MgGa<sub>2</sub>SiN<sub>4</sub> (space group #121) by r²SCAN → unit cell volume (16 atoms) 175.5 Å³, volume per atom 10.97 Å³
C<sub>9</sub>H<sub>12</sub>BrNO<sub>3</sub>S (space group #2) by r2SCAN+rVV10 → unit cell volume 509.8 Å³, number of formula units Z 2
Na4SeO5 (space group I4) by r²SCAN → unit cell volume (20 atoms) 243.2 Å³, volume per atom 12.16 Å³
Sc<sub>3</sub>Ga (space group #194) by r²SCAN → unit cell volume 168.6 Å³, number of atoms in the cell 8
Y<sub>3</sub>InN<sub>4</sub> (space group #166) by GGA-PBEsol → unit cell volume (hexagonal axes) 331.8 Å³, number of atoms in the cell 24
Hf<sub>2</sub>As (space group #129) by TPSS → unit cell volume 114.0 Å³, number of atoms in the cell 6
Fe5NiPt2 (space group P-4m2) by r²SCAN → unit cell volume 104.5 Å³, number of atoms in the cell 8
LiAgAl2Te4 (space group I-42m) by r2SCAN+rVV10 → unit cell volume (16 atoms) 474.7 Å³
ordered GaSb<sub>0.125</sub>As<sub>0.875</sub> (space group #160) by r²SCAN → unit cell volume (hexagonal axes) 1129 Å³, number of atoms in the cell 48
Li4CaMo3O12 (space group I-42d) by r²SCAN → unit cell volume 942.4 Å³, number of formula units Z 4
ordered PbTe<sub>0.5</sub>Se<sub>0.5</sub> (space group #8) by GGA-PBE → unit cell volume 809.9 Å³, number of atoms in the cell 24, volume per atom 33.75 Å³
Co<sub>2</sub>RhPt<sub>2</sub> (space group #83) by r²SCAN → unit cell volume 135.2 Å³, number of formula units Z 2, volume per atom 13.52 Å³
GaBiTe<sub>2</sub> (space group #166) by DFT-LDA → unit cell volume (hexagonal axes, Z = 3) 353.0 Å³
Ag<sub>2</sub>TeI<sub>6</sub> (space group #162) by optB88-vdW → unit cell volume 327.0 Å³, number of atoms in the cell 9
Ti<sub>33</sub>Ge<sub>2</sub>Si<sub>13</sub> (space group #97) by r²SCAN → unit cell volume 1502 Å³, number of atoms in the cell 96
Ba<sub>3</sub>Si<sub>6</sub>N<sub>2</sub>O<sub>12</sub> (space group #147) by PET-MAD-S 1.6 (machine-learned potential) → unit cell volume 317.0 Å³, number of formula units Z 1
Nowotny chimney-ladder Mn<sub>15</sub>Si<sub>26</sub> by optB88-vdW → unit cell volume (164 atoms) 1981 Å³
NbMoN<sub>2</sub> (space group #26) by r²SCAN → unit cell volume (8 atoms) 83.63 Å³
SnO<sub>2</sub> (space group #154) by SevenNet-l3i5 (machine-learned potential) → unit cell volume (9 atoms) 162.1 Å³
La<sub>2</sub>ZnVO<sub>6</sub> (space group #123) by MACE-MPA-0 (machine-learned potential) → unit cell volume (10 atoms) 122.4 Å³, volume per atom 12.24 Å³
La<sub>4</sub>Bi<sub>2</sub>Te (space group #122) by r²SCAN → unit cell volume 943.0 Å³, number of atoms in the cell 28
Ag3In (space group I4/mmm) by r²SCAN → unit cell volume 146.7 Å³, number of formula units Z 2, volume per atom 18.34 Å³
Mg2YPd2 (space group I4/mmm) by r2SCAN+rVV10 → unit cell volume 199.0 Å³, number of atoms in the cell 10
Nb3CN2 (space group Amm2) by GGA-PBEsol → unit cell volume (Z = 2) 137.6 Å³, volume per atom 11.47 Å³